[HSEsol] GdPt5Al2 [#139]: unit cell volume (16 atoms) = 248.2 Å³
[DFT-r2SCAN] NaLi2BN2 [#58]: unit cell volume (Z = 2) = 123.8 Å³